At the DFT-r2SCAN level, the (010) surface of RhPtCa2O6 (space group C2/m) (outermost layer RhPtCa2O6, subsurface RhPtCa2O6) shows a work function of 4.51 eV.